Computed values

Within r2SCAN with HSE06 band edges, the Zn self-interstitial in columbite-type ZnV$_2$O$_6$ (in the growth regime where the defect forms most readily) is found to have a formation energy E$_f$ of the defect with charge +2 for a Fermi level at the top of the valence band of -2.45 eV.
Within r2SCAN with HSE06 band edges, the As vacancy in BeSiAsP in I2$_1$2$_1$2$_1$ (in the growth regime where the defect forms most readily) is found to have a formation energy E$_f$ of the defect with charge +1 for a Fermi level at the top of the valence band of 1.74 eV, a formation energy E$_f$ of the defect with charge 0 for a Fermi level at the top of the valence band of 2.59 eV and a formation energy E$_f$ of the defect with charge -1 for a Fermi level at the top of the valence band of 4.00 eV.
The O self-interstitial in Al$_4$TiO$_8$ in C2/m (in the growth regime where the defect forms most readily) was studied in r2SCAN with HSE06 band edges, where its formation energy E$_f$ of the defect with charge +2 for a Fermi level at the top of the valence band equals 1.08 eV, its formation energy E$_f$ of the defect with charge +1 for a Fermi level at the top of the valence band equals 1.85 eV, its formation energy E$_f$ of the defect with charge 0 for a Fermi level at the top of the valence band equals 3.42 eV, its formation energy E$_f$ of the defect with charge -1 for a Fermi level at the top of the valence band equals 6.13 eV and its formation energy E$_f$ of the defect with charge -2 for a Fermi level at the top of the valence band equals 8.27 eV.
Within r2SCAN with HSE06 band edges, Si on the N site in CsLiCN$_2$ in P2/c (in the growth regime where the defect forms most readily) (remark: further charges may be stable) is found to have a formation energy E$_f$ of the defect with charge +2 for a Fermi level at the top of the valence band of 1.34 eV, a formation energy E$_f$ of the defect with charge +1 for a Fermi level at the top of the valence band of 2.56 eV, a formation energy E$_f$ of the defect with charge 0 for a Fermi level at the top of the valence band of 4.28 eV and a formation energy E$_f$ of the defect with charge -1 for a Fermi level at the top of the valence band of 6.85 eV.
O vacancy in Ca2Nb2O7 in Fd-3m (site 8a at 0.12 0.12 0.12, in the growth that favours it most) was studied in r2SCAN with HSE06 band edges (remark: further charges may be stable; The perfect crystal gains by a distortion that a defect or a carrier set off in another calculation, so it is probably unstable at 0 K, and these numbers are for the undistorted form), where its formation energy E$_f$ of the defect with charge +2 for a Fermi level at the top of the valence band equals -3.40 eV.
Interstitial H in Cu2BeSnSe4 in I-4 (in the growth that favours it most) was studied in r2SCAN with HSE06 band edges, where its formation energy E$_f$ of the defect with charge +1 for a Fermi level at the top of the valence band equals 1.08 eV, its formation energy E$_f$ of the defect with charge 0 for a Fermi level at the top of the valence band equals 2.15 eV and its formation energy E$_f$ of the defect with charge -1 for a Fermi level at the top of the valence band equals 2.99 eV.
Within r2SCAN+rVV10 with HSE06 band edges, the Mg vacancy in MgCd$_2$Se$_2$S in Cmc2$_1$ (in the growth regime where the defect forms most readily) is found to have a formation energy E$_f$ of the defect with charge +4 for a Fermi level at the top of the valence band of 1.38 eV, a formation energy E$_f$ of the defect with charge +3 for a Fermi level at the top of the valence band of 1.00 eV, a formation energy E$_f$ of the defect with charge +2 for a Fermi level at the top of the valence band of 0.81 eV, a formation energy E$_f$ of the defect with charge +1 for a Fermi level at the top of the valence band of 1.79 eV, a formation energy E$_f$ of the defect with charge 0 for a Fermi level at the top of the valence band of 2.23 eV and a formation energy E$_f$ of the defect with charge -1 for a Fermi level at the top of the valence band of 2.95 eV.
An In-on-Ag antisite defect in AgIn(SO$_4$)$_2$ in C2/m (in the growth regime where the defect forms most readily) was studied in r2SCAN with HSE06 band edges (remark: further charges may be stable), where its formation energy E$_f$ of the defect with charge 0 for a Fermi level at the top of the valence band equals 3.20 eV.
Within r2SCAN with HSE06 band edges, Al on the Si site in ZnGa$_2$SiAs$_4$ in I-42m (in the growth regime where the defect forms most readily) is found to have a formation energy E$_f$ of the defect with charge 0 for a Fermi level at the top of the valence band of 0.59 eV and a formation energy E$_f$ of the defect with charge -1 for a Fermi level at the top of the valence band of 0.61 eV.
Within r2SCAN with HSE06 band edges, the O self-interstitial in Cd$_5$OS$_4$ in I-4m2 (in the growth regime where the defect forms most readily) is found to have a formation energy E$_f$ of the defect with charge -1 for a Fermi level at the top of the valence band of 3.78 eV and a formation energy E$_f$ of the defect with charge -2 for a Fermi level at the top of the valence band of 5.68 eV.
Within r2SCAN+rVV10 with HSE06 band edges, Ni in an interstitial position in monoclinic As$_2$Se$_3$ (in the growth regime where the defect forms most readily) (remark: further charges may be stable) is found to have a formation energy E$_f$ of the defect with charge +3 for a Fermi level at the top of the valence band of 0.01 eV, a formation energy E$_f$ of the defect with charge +2 for a Fermi level at the top of the valence band of -0.24 eV, a formation energy E$_f$ of the defect with charge +1 for a Fermi level at the top of the valence band of 0.25 eV and a formation energy E$_f$ of the defect with charge 0 for a Fermi level at the top of the valence band of 0.99 eV.
Cu vacancy in Cu6Zn3As4S12 in R3 (site 9b at 0.04 0.59 0, in the growth that favours it most) was studied in r2SCAN with HSE06 band edges, where its formation energy E$_f$ of the defect with charge 0 for a Fermi level at the top of the valence band equals 0.72 eV and its formation energy E$_f$ of the defect with charge -1 for a Fermi level at the top of the valence band equals 0.79 eV.
Within r2SCAN+rVV10 with HSE06 band edges, N on Te's site in Cd3Te2Se in Cc (site 4a at 0.38 0.25 0.64, in the growth that favours it most) is found to have a formation energy E$_f$ of the defect with charge 0 for a Fermi level at the top of the valence band of 3.59 eV and a formation energy E$_f$ of the defect with charge -1 for a Fermi level at the top of the valence band of 3.65 eV.
C on O's site in Al2O3 in Pna21 (site 4a at 0.02 0.82 0.13, in the growth that favours it most) was studied in r2SCAN with HSE06 band edges, where its formation energy E$_f$ of the defect with charge +4 for a Fermi level at the top of the valence band equals -4.42 eV, its formation energy E$_f$ of the defect with charge +3 for a Fermi level at the top of the valence band equals -2.70 eV, its formation energy E$_f$ of the defect with charge +2 for a Fermi level at the top of the valence band equals -0.37 eV, its formation energy E$_f$ of the defect with charge +1 for a Fermi level at the top of the valence band equals 2.03 eV, its formation energy E$_f$ of the defect with charge -1 for a Fermi level at the top of the valence band equals 7.64 eV and its formation energy E$_f$ of the defect with charge -2 for a Fermi level at the top of the valence band equals 12.06 eV.
Be on the B site in La$_3$BO$_3$N$_2$ in Pnma (in the growth regime where the defect forms most readily) was studied in r2SCAN with HSE06 band edges, where its formation energy E$_f$ of the defect with charge 0 for a Fermi level at the top of the valence band equals 1.92 eV and its formation energy E$_f$ of the defect with charge -1 for a Fermi level at the top of the valence band equals 2.60 eV.
The Nd vacancy in matlockite-type NdOCl (in the growth regime where the defect forms most readily) was studied in r2SCAN with HSE06 band edges, where its formation energy E$_f$ of the defect with charge -3 for a Fermi level at the top of the valence band equals 10.97 eV.